Computed values

OFR2 gives BiLiCa [P4/nmm, #129] a volume of the unit cell (6 atoms) of 154.0 Å³.